r²SCAN+rVV10 run on C9H10N2O5 (space group P-1) finished: band gap pressure coefficient = -131 meV/GPa, calculated derivative of the band gap with respect to ln V = 1.80 eV, calculated hydrostatic deformation potential of the lowest direct gap (dE/d ln V) = 1.82 eV, hydrostatic bulk modulus = 13.8 GPa
r²SCAN+U run on orthorhombic NdCrO3 (remark: 4f levels left out; 4f moments left out) finished: band gap pressure coefficient = 6.2 meV/GPa, calculated derivative of the band gap with respect to ln V = -1.19 eV, d ln μ/d ln V of the magnetic moment μ = 0.25, hydrostatic bulk modulus = 192 GPa
r²SCAN+rVV10 run on BaZnSn2F8 (space group P-1) finished: band gap pressure coefficient = -109 meV/GPa, calculated derivative of the band gap with respect to ln V = 3.64 eV, calculated hydrostatic deformation potential of the lowest direct gap (dE/d ln V) = 3.04 eV, hydrostatic bulk modulus = 33.3 GPa
r2SCAN run on maximum microcline (KAlSi3O8) finished: band gap pressure coefficient = 52.4 meV/GPa, calculated derivative of the band gap with respect to ln V = -3.10 eV, calculated hydrostatic deformation potential of the lowest direct gap (dE/d ln V) = -3.29 eV, hydrostatic bulk modulus = 59.2 GPa; vs measured: bulk modulus = 55 GPa (microcline, ultrasonic)
r2SCAN run on Mg2ScTaO6 (space group R3) finished: band gap pressure coefficient = 11.9 meV/GPa, calculated derivative of the band gap with respect to ln V = -2.06 eV, calculated hydrostatic deformation potential of the lowest direct gap (dE/d ln V) = -1.73 eV, hydrostatic bulk modulus = 173 GPa
r2SCAN run on KYP4O12 (space group C2/c) finished: band gap pressure coefficient = 129 meV/GPa, calculated derivative of the band gap with respect to ln V = -4.73 eV, calculated hydrostatic deformation potential of the lowest direct gap (dE/d ln V) = -4.54 eV, hydrostatic bulk modulus = 36.8 GPa
r2SCAN run on K2RuO3(OH)2 (space group P212121) finished: band gap pressure coefficient = -12.7 meV/GPa, calculated derivative of the band gap with respect to ln V = 0.39 eV, calculated hydrostatic deformation potential of the lowest direct gap (dE/d ln V) = 0.29 eV, d ln μ/d ln V of the magnetic moment μ = 0.05, hydrostatic bulk modulus = 30.4 GPa
r2SCAN run on Na2YbWO4(PO4) (space group Ibca) finished: band gap pressure coefficient = 15.7 meV/GPa, calculated derivative of the band gap with respect to ln V = -1.02 eV, calculated hydrostatic deformation potential of the lowest direct gap (dE/d ln V) = -0.94 eV, d ln μ/d ln V of the magnetic moment μ = 0.02, hydrostatic bulk modulus = 65.2 GPa
r²SCAN+U run on NiGa2GeO6 (space group C2/c) finished: band gap pressure coefficient = 20.2 meV/GPa, calculated derivative of the band gap with respect to ln V = -3.84 eV, calculated hydrostatic deformation potential of the lowest direct gap (dE/d ln V) = -3.79 eV, d ln μ/d ln V of the magnetic moment μ = 0.00, hydrostatic bulk modulus = 190 GPa
r2SCAN run on Ca2P2S6 (space group P21/c) finished: band gap pressure coefficient = -12.6 meV/GPa, calculated derivative of the band gap with respect to ln V = 0.47 eV, calculated hydrostatic deformation potential of the lowest direct gap (dE/d ln V) = 0.14 eV, hydrostatic bulk modulus = 36.9 GPa
r²SCAN+rVV10 run on BiSb3Te6 (space group R3m) finished: band gap pressure coefficient = -142 meV/GPa, calculated derivative of the band gap with respect to ln V = 3.96 eV, calculated hydrostatic deformation potential of the lowest direct gap (dE/d ln V) = 3.96 eV, hydrostatic bulk modulus = 27.9 GPa; vs measured: Bi0.5Sb1.5Te3 (alloy, R-3m): bulk modulus = 43.7 GPa (initial sample before powdering, 4 mass% excess Te, ultrasonic)
r2SCAN run on KMgCl3 (space group P4/mbm) finished: band gap pressure coefficient = 174 meV/GPa, calculated derivative of the band gap with respect to ln V = -6.10 eV, calculated hydrostatic deformation potential of the lowest direct gap (dE/d ln V) = -5.44 eV, hydrostatic bulk modulus = 35.1 GPa
r²SCAN+rVV10 run on Lu2Te3 (space group Fddd) finished: band gap pressure coefficient = -133 meV/GPa, calculated derivative of the band gap with respect to ln V = 5.11 eV, calculated hydrostatic deformation potential of the lowest direct gap (dE/d ln V) = 5.11 eV, hydrostatic bulk modulus = 38.4 GPa
r²SCAN+rVV10 run on CrO3 (space group Ama2) finished: band gap pressure coefficient = -101 meV/GPa, calculated derivative of the band gap with respect to ln V = 1.97 eV, calculated hydrostatic deformation potential of the lowest direct gap (dE/d ln V) = 1.98 eV, hydrostatic bulk modulus = 19.5 GPa
r²SCAN+U run on Mn2Sn3O8 (space group C2/m) finished: band gap pressure coefficient = 3.4 meV/GPa, calculated derivative of the band gap with respect to ln V = -0.43 eV, calculated hydrostatic deformation potential of the lowest direct gap (dE/d ln V) = -0.43 eV, d ln μ/d ln V of the magnetic moment μ = 0.02, hydrostatic bulk modulus = 126 GPa
r²SCAN+rVV10 run on TlLuSe2 (space group R-3m) finished: band gap pressure coefficient = -34.5 meV/GPa, calculated derivative of the band gap with respect to ln V = 1.66 eV, calculated hydrostatic deformation potential of the lowest direct gap (dE/d ln V) = 0.05 eV, hydrostatic bulk modulus = 48.1 GPa
r²SCAN+rVV10 run on LiY(BH4)4 (space group P-42m) finished: band gap pressure coefficient = -131 meV/GPa, calculated derivative of the band gap with respect to ln V = 1.47 eV, calculated hydrostatic deformation potential of the lowest direct gap (dE/d ln V) = 1.51 eV, hydrostatic bulk modulus = 11.2 GPa
r²SCAN+rVV10 run on BiInTe3 (space group P21/m) finished: band gap pressure coefficient = 3.3 meV/GPa, calculated derivative of the band gap with respect to ln V = -0.06 eV, calculated hydrostatic deformation potential of the lowest direct gap (dE/d ln V) = 0.06 eV, hydrostatic bulk modulus = 17.6 GPa
r2SCAN run on CaPt(PO4)2 (space group P-3) finished: band gap pressure coefficient = 24.7 meV/GPa, calculated derivative of the band gap with respect to ln V = -1.81 eV, calculated hydrostatic deformation potential of the lowest direct gap (dE/d ln V) = -1.68 eV, hydrostatic bulk modulus = 73.3 GPa
r2SCAN run on GaCr3Se5 (space group C2/m) finished: band gap pressure coefficient = 36.2 meV/GPa, calculated derivative of the band gap with respect to ln V = -1.31 eV, calculated hydrostatic deformation potential of the lowest direct gap (dE/d ln V) = -0.55 eV, d ln μ/d ln V of the magnetic moment μ = 0.32, hydrostatic bulk modulus = 36.2 GPa
r2SCAN run on Li2Ga2GeS6 (space group Fdd2) finished: band gap pressure coefficient = -17.3 meV/GPa, calculated derivative of the band gap with respect to ln V = 0.57 eV, calculated hydrostatic deformation potential of the lowest direct gap (dE/d ln V) = -1.51 eV, hydrostatic bulk modulus = 32.9 GPa
r2SCAN run on SrSnO3 (space group R-3) finished: band gap pressure coefficient = 45.6 meV/GPa, calculated derivative of the band gap with respect to ln V = -5.48 eV, calculated hydrostatic deformation potential of the lowest direct gap (dE/d ln V) = -6.34 eV, hydrostatic bulk modulus = 120 GPa
r²SCAN+rVV10 run on C13H13ClN4O (space group P-1) finished: band gap pressure coefficient = -113 meV/GPa, calculated derivative of the band gap with respect to ln V = 1.35 eV, calculated hydrostatic deformation potential of the lowest direct gap (dE/d ln V) = 1.37 eV, hydrostatic bulk modulus = 11.9 GPa
r2SCAN run on SrGaNbO5 (space group C2/c) finished: band gap pressure coefficient = 15.0 meV/GPa, calculated derivative of the band gap with respect to ln V = -1.62 eV, calculated hydrostatic deformation potential of the lowest direct gap (dE/d ln V) = -1.36 eV, hydrostatic bulk modulus = 108 GPa
r2SCAN run on Ba2MgWN4 (space group Pmmn) finished: band gap pressure coefficient = 16.2 meV/GPa, calculated derivative of the band gap with respect to ln V = -1.41 eV, calculated hydrostatic deformation potential of the lowest direct gap (dE/d ln V) = -1.13 eV, hydrostatic bulk modulus = 87.3 GPa
r²SCAN+U run on BaFe(SeO4)2 (space group P-1) finished: band gap pressure coefficient = -2.4 meV/GPa, calculated derivative of the band gap with respect to ln V = 0.12 eV, calculated hydrostatic deformation potential of the lowest direct gap (dE/d ln V) = 0.42 eV, d ln μ/d ln V of the magnetic moment μ = 0.00, hydrostatic bulk modulus = 50.8 GPa
r²SCAN+U run on Ba2AlV2F11 (space group P32) finished: band gap pressure coefficient = 23.1 meV/GPa, calculated derivative of the band gap with respect to ln V = -1.25 eV, calculated hydrostatic deformation potential of the lowest direct gap (dE/d ln V) = -2.41 eV, d ln μ/d ln V of the magnetic moment μ = 0.08, hydrostatic bulk modulus = 53.9 GPa
r²SCAN+rVV10 run on C10H14MgN4O8 (space group P-1) finished: band gap pressure coefficient = -53.6 meV/GPa, calculated derivative of the band gap with respect to ln V = 0.92 eV, calculated hydrostatic deformation potential of the lowest direct gap (dE/d ln V) = 0.65 eV, hydrostatic bulk modulus = 17.2 GPa
r2SCAN run on BiSc(PO4)2 (space group P-3m1) finished: band gap pressure coefficient = 52.9 meV/GPa, calculated derivative of the band gap with respect to ln V = -6.54 eV, calculated hydrostatic deformation potential of the lowest direct gap (dE/d ln V) = -7.58 eV, hydrostatic bulk modulus = 124 GPa
r2SCAN run on Ga2SeS2 (space group Imm2) finished: band gap pressure coefficient = 46.4 meV/GPa, calculated derivative of the band gap with respect to ln V = -1.63 eV, calculated hydrostatic deformation potential of the lowest direct gap (dE/d ln V) = -1.64 eV, hydrostatic bulk modulus = 35.1 GPa
r2SCAN run on BaAg2GeS4 (space group I222) finished: band gap pressure coefficient = -33.5 meV/GPa, calculated derivative of the band gap with respect to ln V = 1.31 eV, hydrostatic bulk modulus = 39.1 GPa
r²SCAN+U run on RbBaMnO4 (space group Pnma) finished: band gap pressure coefficient = 10.1 meV/GPa, calculated derivative of the band gap with respect to ln V = -0.55 eV, calculated hydrostatic deformation potential of the lowest direct gap (dE/d ln V) = -0.61 eV, d ln μ/d ln V of the magnetic moment μ = 0.10, hydrostatic bulk modulus = 54.1 GPa